When InGa2ScO6 (Cm) is calculated with MACE-MPA-0 (machine-learned potential) (remark: doubtful: it relaxed to a cell whose proportions differ from the given one's by over 8%), the volume of the unit cell is 248.4 Å³ and the number of atoms in the cell is 20.

When Ba2SbTaO6 (Fm-3m) is calculated with SevenNet-l3i5 (machine-learned potential), the conventional cell volume (40 atoms) is 635.1 Å³.

We ran MACE-MPA-0 (machine-learned potential) on zinc-blende CdS and found that its volume of the conventional unit cell is 210.4 Å³, its number of formula units Z is 4 and its volume per atom is 26.30 Å³.

We ran PBEsol on Au6Al (R-3) and found that its volume of the unit cell (hexagonal axes) is 358.1 Å³ and its number of formula units Z is 3.

We ran HSE06 on LaPt2Zn3 (P6/mmm) and found that its unit cell volume (6 atoms) is 110.3 Å³ and its volume per atom is 18.38 Å³.

When Sr5LaMg2Ag4 (I4/mmm) is calculated with r²SCAN, the conventional cell volume (Z = 2) is 754.1 Å³.

When ZrOs2 (P63/mmc) is calculated with r²SCAN, the unit cell volume (12 atoms) is 200.8 Å³.

We ran PBE on RuO2 (Pa-3) and found that its cell volume (12 atoms) is 115.7 Å³.